Computed values

Crystal, Space group, Case, Theory, "Lattice thermal conductivity along the c axis at 300 K (BTE, HSE06) [W/m·K]"
defect chalcopyrite zinc gallium telluride, -, temperature: 300, DFT-HSE06, 5.99
Pt3IrS8, P2/m, temperature: 300, DFT-HSE06, 6.11
wolframite indium tantalate, -, temperature: 300, DFT-HSE06, 15.33
monoclinic scandium oxyfluoride, -, temperature: 300, DFT-HSE06, 8.52
orthorhombic ScAsTe, "Pnma, no. 62", temperature: 300, DFT-HSE06, 4.07
triclinic Sr2CaHf2Ta2O12, "P1, no. 1", temperature: 300, DFT-HSE06, 2.66